Simulation summary

h-TiAl2 | DFT-LDA | unit-cell volume 181.8 Å³ | number of atoms in the cell 12 | volume per atom 15.15 Å³
PbSi7C2Ge6 in No. 44 | r2SCAN meta-GGA | unit-cell volume (32 atoms) 605.5 Å³
WAlSe4 in No. 12 | revTPSS | unit-cell volume (24 atoms) 505.7 Å³
PtCoCuNi5 in I212121 | EAM (force field) | unit-cell volume (Z = 4) 360.1 Å³
Co3Pt5 in No. 123 | DFT (PBEsol) | unit-cell volume (Z = 1) 108.0 Å³
K4Nb2S11 in Pca21 | optB88-vdW | unit-cell volume 1752 Å³ | number of atoms in the cell 68
Mo3InS3 in No. 176 | DFT (PBEsol) | unit-cell volume 271.0 Å³ | number of atoms in the cell 14 | volume per atom 19.36 Å³
NaLa2TlSe3S in No. 6 | DFT (PBEsol) | unit-cell volume (8 atoms) 231.3 Å³
BiTiSbO6 in No. 149 | r2SCAN meta-GGA | unit-cell volume 117.5 Å³ | number of formula units Z 1
γ-silver(I) iodide | DFT (PBE) | unit-cell volume (8 atoms) 291.2 Å³
Y2Ni3TlGe4 in No. 115 | r²SCAN+rVV10 | unit-cell volume 171.9 Å³ | number of atoms in the cell 10
AlInN2 in No. 166 | TPSS | unit-cell volume (hexagonal axes) 127.4 Å³ | number of formula units Z 3
ScNiSn2 in Cmcm | r2SCAN meta-GGA | unit-cell volume 311.8 Å³ | number of atoms in the cell 16 | volume per atom 19.49 Å³
yttrium trifluoride in No. 59 | r2SCAN meta-GGA | unit-cell volume 92.62 Å³ | number of formula units Z 2
NaMg2AlTe4 in No. 31 | HSEsol | unit-cell volume 536.6 Å³ | number of formula units Z 2
CdHg3Te4 in P-43m | Stillinger-Weber (force field) | unit-cell volume 270.2 Å³ | number of formula units Z 1
BiAsS3 in No. 14 | r²SCAN+rVV10 | unit-cell volume (40 atoms) 968.4 Å³
Cd3Zn2S4Te in No. 160 | PET-MAD-S 1.6 (machine-learned potential) | unit-cell volume (hexagonal axes, 30 atoms) 741.7 Å³
SrRu2Ge2 in No. 70 | r2SCAN meta-GGA | unit-cell volume 820.0 Å³ | number of formula units Z 8 | volume per atom 20.50 Å³
PdPtB in No. 10 | PET-OMat-S (machine-learned potential) | unit-cell volume (Z = 2) 78.76 Å³
ZrRu3B in No. 221 | DFT-LDA | unit-cell volume (Z = 1) 66.48 Å³ | volume per atom 13.30 Å³
Ga8P4As3Sb in No. 156 | PET-OMAD-S (machine-learned potential) | unit-cell volume (16 atoms) 352.0 Å³
Zr3SiO8 in No. 25 | SevenNet-0 (machine-learned potential) | unit-cell volume (12 atoms) 137.8 Å³
Ga2AlB3N2As4 in No. 8 | PET-MAD-S 1.6 (machine-learned potential) | unit-cell volume 347.1 Å³ | number of formula units Z 2
TeMoN3F3 in Cm | PET-OMat-S (machine-learned potential) | unit-cell volume 402.2 Å³ | number of atoms in the cell 16
ZnTiN2 in Pna21 | r2SCAN meta-GGA | unit-cell volume (Z = 4) 191.8 Å³ | volume per atom 11.99 Å³
thallium bismuth ditelluride in No. 160 | DFT-LDA | unit-cell volume (hexagonal axes, 12 atoms) 403.3 Å³ | volume per atom 33.60 Å³
iridium(IV) sulfide in No. 164 | r2SCAN meta-GGA | unit-cell volume (3 atoms) 52.92 Å³
SrPbTe2 in No. 164 | r²SCAN+rVV10 | unit-cell volume (12 atoms) 428.0 Å³
Ba2(BO3)I in No. 164 | r²SCAN+rVV10 | unit-cell volume 311.2 Å³ | number of formula units Z 2 | volume per atom 22.23 Å³
Sc2Ni6B in No. 225 | r2SCAN meta-GGA | unit-cell volume (Z = 4) 423.6 Å³
NiAs-type VS in P63/mmc | DFT (PBE) | unit-cell volume 53.23 Å³ | number of formula units Z 2